DFT results

Crystal  Space group  Case  expt.  Method  Remark  Result
AlRh  R-3m, #166  -  -  GGA-PBEsol  -  mean density of states in a window of roughly ±0.4 eV centred on E_F 0.345 states/eV per atom; Hill-averaged shear modulus G_H 108.1 GPa; isotropic Young's modulus in the Voigt–Reuss–Hill (VRH) scheme 277.4 GPa; Γ-point frequency of the computational cell's topmost phonon branch 323.2 cm⁻¹; ν_VRH 0.283; polycrystalline longitudinal elastic wave velocity v_l 6.596 km s⁻¹
HfV2TiO8  Pm, #6  -  -  GGA-PBEsol  -  mean density of states in a window of roughly ±0.4 eV centred on E_F 0.226 states/eV per atom; spin polarization around the Fermi energy 73.98 %
Ti3Ru2Os  P-3m1, #164  -  -  TPSS  -  mean density of states in a window of roughly ±0.4 eV centred on E_F 0.259 states/eV per atom; mixing energy relative to TiOs and TiRu in the Pm-3m structure -0.685 meV/atom
LiPdGa2  Fm-3m  Pb substituting for Ga, 1 in 16  -  revPBE  -  mean density of states in a window of roughly ±0.4 eV centred on E_F 0.269 states/eV per atom
Nb2Mo2W2IrPt  P1  2 + 2 superlattice  -  LDA  -  mean density of states in a window of roughly ±0.4 eV centred on E_F 1.014 states/eV per atom
PtBiSe  P213, #198  -  -  rSCAN  -  mean density of states in a window of roughly ±0.4 eV centred on E_F 0.412 states/eV per atom
Th8CdCu3  P422, #89  -  -  r²SCAN  -  mean density of states in a window of roughly ±0.4 eV centred on E_F 1.109 states/eV per atom; mixing energy relative to Th2Cu and Th2Cd in the I4/mcm structure 20.47 meV/atom
fcc Ir  -  -  shear modulus 214 GPa, Young's modulus 524 GPa (fcc), C11 580 GPa (fcc, 298 K), C12 242 GPa (single crystal, 300 K), C44 256 GPa (single crystal, 300 K)  GGA-PBEsol  -  mean density of states in a window of roughly ±0.4 eV centred on E_F 0.948 states/eV per atom; Hill-averaged shear modulus G_H 243.4 GPa; isotropic Young's modulus in the Voigt–Reuss–Hill (VRH) scheme 604.8 GPa; elastic stiffness constant C11 651.8 GPa; elastic stiffness constant C12 260.9 GPa; elastic stiffness constant C44 281.9 GPa
MgSc  R-3m, #166  -  -  GGA-PBEsol  -  mean density of states in a window of roughly ±0.4 eV centred on E_F 1.114 states/eV per atom; Hill-averaged shear modulus G_H 28.86 GPa; isotropic Young's modulus in the Voigt–Reuss–Hill (VRH) scheme 73.12 GPa; elastic stiffness constant C11 110.4 GPa; elastic stiffness constant C12 30.86 GPa; elastic stiffness constant C13 15.44 GPa
cubic TiH2  -  -  -  LDA  -  mean density of states in a window of roughly ±0.4 eV centred on E_F 0.463 states/eV per atom
Li4BaNaSi2  Pmm2, #25  Ga_Li defect (site 2 of 2), 25% Ga substitution  -  PW91  -  mean density of states in a window of roughly ±0.4 eV centred on E_F 0.279 states/eV per atom
Y3TlZn2  P-3m1  -  -  optB88-vdW  -  mean density of states in a window of roughly ±0.4 eV centred on E_F 0.810 states/eV per atom; mixing energy relative to YTl and YZn in the Pm-3m structure 0.085 meV/atom
Pb  Fm-3m, #225  -  -  LAK  doubtful  mean density of states in a window of roughly ±0.4 eV centred on E_F 0.531 states/eV per atom
Fe2PtPd  Cmcm, #63  -  -  optB88-vdW  -  mean density of states in a window of roughly ±0.4 eV centred on E_F 0.770 states/eV per atom; spin polarization around the Fermi energy -54.86 %; maximum site-projected spin moment 2.931 μB
MoTaSe2S2  P-6m2  2 + 2 superlattice  -  PBE+D3(BJ)  doubtful  mean density of states in a window of roughly ±0.4 eV centred on E_F 0.360 states/eV per atom
HfZrC2  P4/mmm, #123  neutral Zr_Hf defect, supercell size: 32 atoms  -  GGA-PBEsol  -  mean density of states in a window of roughly ±0.4 eV centred on E_F 0.150 states/eV per atom
NiAl  P4/mmm, #123  Fe_Ni defect, 12.5% Fe doping, -1% biaxial strain in the (001) plane  -  optB88-vdW  -  mean density of states in a window of roughly ±0.4 eV centred on E_F 0.488 states/eV per atom; spin polarization around the Fermi energy -1.23 %; M_tot per cell 1.016 μB; maximum site-projected spin moment 0.795 μB
Si4Ge3C  P3m1, #156  -  -  GFN1-xTB (tight binding)  -  mean density of states in a window of roughly ±0.4 eV centred on E_F 0.085 states/eV per atom
V  Im-3m  -  -  GGA-PBE  -  mean density of states in a window of roughly ±0.4 eV centred on E_F 1.635 states/eV per atom
TiPtS2Se2  P-3m1  Bi substituting for S, 1 in 8  -  MS2  -  mean density of states in a window of roughly ±0.4 eV centred on E_F 0.311 states/eV per atom
C15 SrAl2  -  -  -  r²SCAN  -  mean density of states in a window of roughly ±0.4 eV centred on E_F 0.466 states/eV per atom
Mg2Ag3In3  P-6m2  neutral Ag interstitial, 24-atom cell  -  GGA-PBEsol  doubtful  mean density of states in a window of roughly ±0.4 eV centred on E_F 0.347 states/eV per atom
TaNb3C2N2  Pmm2, #25  O_N defect (next to 6 Nb), 25% O substitution  -  TPSS  -  mean density of states in a window of roughly ±0.4 eV centred on E_F 0.467 states/eV per atom
Ta3AlSi2C5  Cm, #8  -  -  RPBE  -  mean density of states in a window of roughly ±0.4 eV centred on E_F 0.177 states/eV per atom